Calculated properties

Within r²SCAN, the copper arsenide Cu<sub>13</sub>As<sub>2</sub> in P-1 is found to have a NN Cu–As separation of 2.45 Å and a nearest-neighbour spacing d(Cu–Cu) of 2.48 Å. Within r²SCAN, the Ba-Sr-Zn compound Ba<sub>4</sub>SrZn in P4/mmm is found to have a NN Ba–Zn separation of 3.53 Å, a nearest-neighbour spacing d(Ba–Ba) of 3.80 Å and a nearest-neighbour spacing d(Sr–Sr) of 4.22 Å. Within r²SCAN, the Ni-Pd-Pt compound Ni<sub>6</sub>PdPt<sub>2</sub> in P4<sub>2</sub>/mnm is found to have a nearest-neighbour spacing d(Ni–Ni) of 2.44 Å, a NN Ni–Pt separation of 2.52 Å and a NN Ni–Pd separation of 2.59 Å. the Ta-Co-Ru-Ga compound TaCoRuGa in F-43m was studied in r²SCAN, where its NN Co–Ga separation equals 2.62 Å and its NN Ta–Ru separation equals 2.62 Å.